First-principles data

r²SCAN+rVV10 with HSE06 band edges run on α-vanadia in Pmmn, fluorine dopant on an oxygen site, site 4e at 0.25 0.1 0.49, in the growth that favours it most finished: ΔEf(q = +1) with the Fermi energy at the VBM = -2.02 eV, ΔEf(q = 0) with the Fermi energy at the VBM = 0.39 eV
r²SCAN+U+rVV10 run on trigonal MnNpI6 in P-31m finished: density = 5.38 g/cm^3, formation energy with SOC = -0.988 eV atom⁻¹
r²SCAN run on orthorhombic LiCo5Al6 in Cmmm finished: Li-site Vzz = -0.03 ×10²¹ V/m²
r²SCAN run on hexagonal V4AuC2S in P-6m2 finished: magnetic moment per atom = 0.00 μB per atom
r²SCAN run on orthorhombic VMn3Rh4 in Pmmm finished: V-site Vzz = 1.27 ×10²¹ V/m², vanadium electric field gradient (EFG) asymmetry parameter = 0.25, magnitude of the V quadrupole coupling constant = 1.60 MHz, highest ν_NQR(V) = 0.340 MHz
r²SCAN+rVV10 run on RbBSe3 in P21/c finished: effective electron mass at 15° to the c direction = 1.3 m_e, electron effective mass along [010] = 2.0 m_e, electron effective mass at 15° from the normal to the bc plane = 2.3 m_e
r²SCAN run on triclinic IrTa(PO4)3 in P1 finished: elastic tensor component C11 = 115 GPa, elastic tensor component C12 = 27.8 GPa, elastic tensor component C13 = 51.4 GPa, elastic tensor component C22 = 110 GPa, elastic tensor component C23 = 48.2 GPa, elastic tensor component C33 = 96.6 GPa
HSE run on tetragonal AgBiF4 in P4/mmm finished: theoretical electronic band gap = 3.81 eV
r²SCAN+rVV10 run on monoclinic NH4ReCl6 in C2/c finished: ħω_p = 0.94 eV, square root of the mean-square Fermi velocity = 1.35 ×10⁵ m/s, ρ0λ product = 81.1 ×10⁻¹⁶ Ω m², lowest free-carrier plasma energy = 0.46 eV, maximum Drude plasma frequency = 1.33 eV, ρ0λ along the best axis = 41.8 ×10⁻¹⁶ Ω m²
PBE0@PBE run on Ge3Si3N8 in P3 finished: theoretical largest Eg near the Fermi energy = 5.695 eV, theoretical gap between the highest occupied and lowest unoccupied levels = 5.695 eV
r²SCAN+U run on Pu2ICl3 in C2/m finished: onset of opposite-spin states below the top of the valence band = 4.00 eV, conduction band edge splitting ΔEc between spin channels = 0.87 eV
HSE run on tetragonal W5Mo4 in I4/mmm, at 2.5 GPa finished: N(E) within ~0.2 eV of EF = 0.365 states/eV per atom